Calculated properties

Ti₂Cu₃ (I4/mmm) by r2SCAN meta-GGA → calculated band gap 0.00 eV